First-principles data

film of B2 YbIn(100) on orthorhombic GeAsSe(001)
functional: r2SCAN+rVV10
remark: this method failed a lab check: work of separation
work of interfacial separation: 2.27 J/m²

film of trigonal Ta2C(0001) on cubic BP(111)B, lattice match 2
functional: r2SCAN+rVV10
remark: this method failed a lab check: work of separation
work of interfacial separation: 4.16 J/m²